DFT results

formula	symmetry	method	electrons' distance to the next band at their edge [eV]	holes' least distance to the next band, among the states near their edge [eV]	hole mass in the lightest direction [mₑ]	hole mass in the heaviest direction [mₑ]	distance from the holes' edge to the other spin's [eV]	holes' distance to the next band at their edge [eV]
MgSr2TeO6	I4/m	r²SCAN	2.66	0.00	1.15	2.81	0.00	0.00